First-principles data

r2SCAN+rVV10 predicts that CdSnAs2 [P-4m2] has an E_hull of 24 meV atom⁻¹, an E_coh of 2.89 eV/atom, a N(EF) of 0.013 per eV per atom, a band-structure Sommerfeld coefficient γ_band of 0.12 mJ/(mol K²), a mass density of 5.66 g/cc and a formation energy per atom including spin-orbit coupling of -0.156 eV/atom. Measurements on CdSnAs2 (I-42d) find a formation enthalpy of -60.7 kJ/mol. Measurements on CdSnAs2 (chalcopyrite, I-42d) find a density of 5.72 g/cm³.
r2SCAN predicts that Co2AgAl3 [P4/mmm, no. 123] has an E_hull of 36 meV atom⁻¹, an E_coh of 4.21 eV/atom, a N(EF) of 0.28 per eV per atom, a band-structure Sommerfeld coefficient γ_band of 4.02 mJ/(mol K²) and a mass density of 6.53 g/cc.
r2SCAN predicts that GeSi2O6 [C2/c, no. 15] has a vib. entropy (50 K) of 12.6 J/(mol K), a vib. entropy (100 K) of 37.8 J/(mol K), a vib. entropy (200 K) of 92.7 J/(mol K), a vib. entropy (298 K) of 142.2 J/(mol K), a vib. entropy (600 K) of 259.2 J/(mol K) and a vib. entropy (1000 K) of 361.8 J/(mol K).
PBEsol+DMFT gives NiAuSn2 [P2_1/m, no. 11] a Sommerfeld coefficient γ of 3.304 mJ/(mol K²).
PBEsol+DMFT gives CrSbBi [C2/m] a Sommerfeld coefficient γ of 6.855 mJ/(mol K²).
r2SCAN gives Cs8Ag2HgO [P-1, no. 2] an E_hull of 75 meV atom⁻¹, an E_coh of 1.48 eV/atom, a N(EF) of 0.27 per eV per atom, a band-structure Sommerfeld coefficient γ_band of 7.7 mJ/(mol K²), a mass density of 3.62 g/cc and a formation energy per atom including spin-orbit coupling of -0.278 eV/atom.
r2SCAN gives Ba2Pt2Au [C2/c, no. 15] an E_hull of 57 meV atom⁻¹, an E_coh of 4.59 eV/atom, a N(EF) of 0.29 per eV per atom, a band-structure Sommerfeld coefficient γ_band of 3.35 mJ/(mol K²), a mass density of 11.01 g/cc and a formation energy per atom including spin-orbit coupling of -0.778 eV/atom.
r2SCAN predicts that SrCaZn2F8 [I-4, no. 82] has a constant-volume heat capacity at 50 K of 61 J/(mol K), a constant-volume heat capacity at 100 K of 140 J/(mol K), a constant-volume heat capacity at 200 K of 228 J/(mol K), a constant-volume heat capacity at 298 K of 262 J/(mol K), a constant-volume heat capacity at 600 K of 289 J/(mol K) and a constant-volume heat capacity at 1000 K of 295 J/(mol K).